Computed values

YPSe3S (P-1, #2) was studied in r2SCAN+rVV10, where its formation energy equals -1.04 eV/atom.
SnGeIn2S5 (R3m, #160) was studied in rVV10, where its lowest optical phonon at the zone centre (negative if imaginary) equals 29.39 cm⁻¹.